DFT results

PBEsol gives CaCN₂ (calcium cyanamide) in R3̄m a lowest optical-branch frequency at the BZ center (negative for an imaginary mode) of 249.2 cm-1, a linear thermal expansivity normal to the c-axis at 300 K of 13.51 ×10⁻⁶ K⁻¹, a Cp (300 K) of 68.92 J/(mol K) and an absolute entropy at 298.15 K of 71.56 J/(mol K). As measured, it has a heat capacity of 83.2 J/(mol K) (F5_1, 298 K) and a standard entropy of 81.6 J/(mol K) (F5_1, 298 K).
a learned potential, harmonic, on a structure that the potential relaxed and DFT didn't predicts that Au2 Hf1 Pd1 in Pmmn (element: Au) has a first phononic band gap edge ratio from a machine-learned interatomic potential (upper/lower, 1 when there is no gap) of 1, an EZP (ML potential) of 21.7 meV per atom, a vibrational entropy at 298 K from a machine-learning potential of 163.6 J/(mol K), a gold phonon band centre from a machine-learned interatomic potential of 107 cm-1 and an rms displacement of Au along one axis at 298 K from a machine-learned potential of 0.071 Å.
PET-OMAD-S (machine-learned potential) predicts that θ-Al2Cu in I4/mcm (at 1.5 GPa) has an absolute entropy at 298.15 K of 85.71 J/(mol K).
harmonic phonons (r2SCAN+U, with PBEsol+U's Born charges) predicts that α-Fe2O3 in R-3c has an ω_upper/ω_lower of the lowest-lying phonon gap (r2SCAN+U, 1 if none) of 1, a phonon zero-point energy EZP from r2SCAN with a Hubbard U correction of 67.5 meV per atom, a vibrational contribution to the entropy at T = 298 K from r2SCAN with a Hubbard U correction of 85.0 J/(mol K) and a harmonic lattice specific heat at T = 298 K at the r²SCAN+U level of 95.5 J/(mol K). Measurements on Fe2O3 (R-3c) find a standard entropy of 87.4 J/(mol K) (from free-energy function at 298.15 K) and a heat capacity of 103.85 J/(mol K) (haematite, 298 K).
PBEsol gives Li1 Pt1 in P6̄m2 a lowest optical-branch frequency at the BZ center (negative for an imaginary mode) of 203.3 cm-1, a directionally averaged linear coefficient of thermal expansion (CTE) at 300 K of 11.93 ×10⁻⁶ K⁻¹, a linear thermal expansivity normal to the c-axis at 300 K of 7.998 ×10⁻⁶ K⁻¹, an αc at 300 K of 19.80 ×10⁻⁶ K⁻¹, a Gruneisen gamma at 300 K of 1.588 and a Cp (300 K) of 44.70 J/(mol K).
PET-MAD, harmonic (on a structure that the potential relaxed and DFT didn't) gives In2 Li2 S5 Zn1 in P1̄ (element: Zn) a first phononic band gap edge ratio from a machine-learned interatomic potential (upper/lower, 1 when there is no gap) of 1, an EZP (ML potential) of 33.3 meV per atom, a vibrational entropy at 298 K from a machine-learning potential of 325 J/(mol K), a MLIP harmonic CV(298 K) of 232 J/(mol K) and a zinc phonon band centre from a machine-learned interatomic potential of 96 cm-1.
PBEsol, quasi-harmonic to first order, at constant pressure, with the electrons' part, if any predicts that Bi1 Hg1 Mg1 Na1 in F4̄3m has a molar heat capacity Cp at 300 K using the PBEsol functional of 101.6 J/(mol K).
r2SCAN, harmonic, at constant volume gives Ge1 Ir1 La1 in I4₁md (element: Ge) a molar heat capacity at constant volume at 298 K (harmonic, r²SCAN) of 72.3 J/(mol K).